First-principles data

1. Be$_4$Te$_3$O (#215): HSE06 calculated smallest direct gap 0.557 eV, hole effective mass (harmonic mean over directions) 0.339 m0
2. Rb2AgAuH6 (I4/mmm): TASK calculated smallest direct gap 2.397 eV
3. Cs$_6$Te$_2$SeS (#143): DD-RSH-CAM calculated smallest direct gap 3.932 eV
4. Ga2PSb (Cm), (010) surface, 4.1 Å film: GW (G0W0 from PBE) calculated smallest direct gap 2.882 eV